Simulation summary

Q: What does r2SCAN meta-GGA give for cubic Pd15Al16 [Fm-3m]?
A: The total spin moment is 0.00 μB/formula unit.

Q: What does r2SCAN meta-GGA give for orthorhombic La3Rh2Ge3 [Cmcm]?
A: The total spin moment is 0.00 μB per formula unit.